Simulation summary

| compound | space group | case | method | result |
|---|---|---|---|---|
| Pt2Ag | - | slab model of the (11-20) surface, about 12 Å thick ({110} on the underlying cubic axes), with Au for the outermost Ag | rev-vdW-DF2 | electronic density of states near the Fermi level (within about 0.2 eV) 1.175 states/eV per atom |
| CeCu2Si2 | - | slab model of the (100) surface, about 8 Å thick | r2SCAN | electronic density of states near the Fermi level (within about 0.2 eV) 1.469 states/eV per atom |
| tetragonal Sc5P4S | I4/mmm, no. 139 | - | r2SCAN | electronic density of states near the Fermi level (within about 0.2 eV) 0.190 states/eV per atom |
| orthorhombic TiSe | Pnma, no. 62 | - | PBEsol | electronic density of states near the Fermi level (within about 0.2 eV) 0.547 states/eV per atom |
| ZrPd3Au2 | Cmmm | -2% biaxial strain in the (001) plane | PBEsol | electronic density of states near the Fermi level (within about 0.2 eV) 0.369 states/eV per atom; energy difference ΔE with respect to the unstrained lattice 9.722 meV atom⁻¹; mean in-plane stress σ∥ (positive = tensile) -5.048 GPa |
| tetragonal TiTa4W5 | P4/mmm, no. 123 | - | LDA (VWN) | electronic density of states near the Fermi level (within about 0.2 eV) 0.910 states/eV per atom |
| monoclinic GeSi3C3Sn | Pm, no. 6 | - | rSCAN | electronic density of states near the Fermi level (within about 0.2 eV) 0.051 states/eV per atom |
| tetragonal KSr3Zn2 | P4mm, no. 99 | - | WC | electronic density of states near the Fermi level (within about 0.2 eV) 0.900 states/eV per atom |
| hexagonal Hf4AsC2S | P-6m2, no. 187 | - | optB88-vdW | electronic density of states near the Fermi level (within about 0.2 eV) 0.345 states/eV per atom |
| tetragonal BaAg2Ga2 | I4/mmm, no. 139 | - | HSE06 | electronic density of states near the Fermi level (within about 0.2 eV) 0.396 states/eV per atom |
| hexagonal Ni2Co3Pd | P-6m2, no. 187 | -1.5% biaxial strain in the (11-20) plane, other dimensions held | r2SCAN | electronic density of states near the Fermi level (within about 0.2 eV) 0.903 states/eV per atom; spin polarisation in the vicinity of the Fermi level -69.40 %; maximum site-projected spin moment 2.011 Bohr magnetons; energy difference ΔE with respect to the unstrained lattice 7.940 meV atom⁻¹; mean in-plane stress σ∥ (positive = tensile) -7.811 GPa |
| tetragonal Sc2TiNbGe2 | P-4m2, no. 115 | -1.5% biaxial strain in the (001) plane | PBEsol | electronic density of states near the Fermi level (within about 0.2 eV) 0.934 states/eV per atom; energy difference ΔE with respect to the unstrained lattice 6.022 meV atom⁻¹; mean in-plane stress σ∥ (positive = tensile) -3.380 GPa |
| Mg4Sc5Al | P4/mmm | (110) surface, 9.9 Å film | PBEsol | electronic density of states near the Fermi level (within about 0.2 eV) 1.366 states/eV per atom |
| β-ZrSi | Cmcm | +2.4% uniaxial strain along [010] | HLE17 | electronic density of states near the Fermi level (within about 0.2 eV) 0.311 states/eV per atom; Fermi velocity averaged over the Fermi surface 4.670 10⁵ m/s |
| monoclinic Ta4InGa | C2/m, no. 12 | - | r2SCAN | electronic density of states near the Fermi level (within about 0.2 eV) 0.786 states/eV per atom |
| SnPt2SSe5 | P3m1 | - | r²SCAN+D3(BJ) | electronic density of states near the Fermi level (within about 0.2 eV) 0.089 states/eV per atom |